Calculated properties

amorphous Ta46Ti44Ni10 by r²SCAN (remark: a learned potential made the glass; some cells are partly ordered) → 300 K resistivity by the Kubo-Greenwood (KG) method 155 μΩ cm
a-Ni$_{0.64}$Zr$_{0.19}$Ti$_{0.17}$ by r²SCAN (remark: a learned potential made the glass; some cells are partly ordered) → 300 K resistivity by the Kubo-Greenwood (KG) method 170 μΩ cm
amorphous Zr51Si29N20 by r²SCAN (remark: a learned potential made the glass) → 300 K resistivity by the Kubo-Greenwood (KG) method 250 μΩ cm
a-Ti$_{0.47}$Zr$_{0.27}$Ni$_{0.26}$ by r²SCAN (remark: a learned potential made the glass) → 300 K resistivity by the Kubo-Greenwood (KG) method 178 μΩ cm